DFT results

[a learned potential, on a structure that it relaxed and DFT didn't] Hf₂TiN₃ (I4/mmm), partner: Mg(0001), face: (0 0 1): MLIP work of adhesion Wad with Mg(0001) (MLIP-relaxed structure, no DFT relaxation) = 1.03 J m-2, ratio of work of adhesion to work of cohesion for the interface with Mg(0001) (relaxed and evaluated with a machine-learning interatomic potential, without DFT relaxation) = 0.80, γ_int with Mg(0001) (MLIP energy and relaxation, not DFT-relaxed) = 1.16 J m-2